First-principles data

| Formula | Space group | Method | Result |
|---|---|---|---|
| cubic RuNiCoGa | F$\bar{4}$3m, No. 216 | GGA-PBEsol | unit-cell volume 191.1 Å³; number of formula units Z 4 |
| trigonal PbCd$_2$Se$_4$ | P$\bar{3}$m1, No. 164 | r²SCAN | unit-cell volume 216.3 Å³; number of formula units Z 1; volume per atom 30.90 Å³ |
| trigonal Rh$_2$In$_2$Sn | P$\bar{3}$m1, No. 164 | GAM | unit-cell volume (Z = 1) 100.8 Å³ |
| hexagonal Ra$_2$Ba$_3$AuSb$_3$ | P6$_3$/mcm, No. 193 | r²SCAN | unit-cell volume (Z = 2) 738.5 Å³ |
| HfPtS2Se2 | P2/m | rev-vdW-DF2 | unit-cell volume (6 atoms) 132.1 Å³ |
| Ba2Au3Sn4Bi | P-4m2 | r²SCAN | unit-cell volume (10 atoms) 281.3 Å³ |
| orthorhombic Mn$_5$Al$_6$ | Immm, No. 71 | MACE-MPA-0 (machine-learned potential) | unit-cell volume (Z = 2) 308.3 Å³ |
| orthorhombic sodium antimonate (NaSbO$_3$) | Pnma, No. 62 | r²SCAN | unit-cell volume 251.4 Å³; number of atoms in the cell 20 |
| orthorhombic TaMo$_2$C$_2$ | Pbcn, No. 60 | r²SCAN | unit-cell volume (40 atoms) 477.2 Å³ |
| orthorhombic TiV$_2$Pt | Ama2, No. 40 | r²SCAN | unit-cell volume 230.2 Å³; number of formula units Z 4 |
| monoclinic LiCa$_2$Y$_3$S$_6$ | C2/m, No. 12 | r²SCAN+SOC | unit-cell volume 515.0 Å³; number of atoms in the cell 24 |
| tetragonal ScZrNi$_2$ | P4/mmm, No. 123 | LDA | unit-cell volume (4 atoms) 60.43 Å³ |
| triclinic SbTeSe$_4$ | P$\bar{1}$, No. 2 | r²SCAN+rVV10 | unit-cell volume 344.0 Å³; number of atoms in the cell 12; volume per atom 28.67 Å³ |
| monoclinic Li$_3$Ni$_2$PtO$_6$ | C2/m, No. 12 | r²SCAN+U | unit-cell volume (24 atoms) 217.4 Å³ |
| hexagonal Co$_{12}$Ni$_3$Pd | P$\bar{6}$m2, No. 187 | GGA-PBEsol | unit-cell volume (Z = 1) 170.8 Å³ |
| FeSiO3 | Pbca | PBE0 | unit-cell volume 892.0 Å³; number of atoms in the cell 80; volume per atom 11.15 Å³ |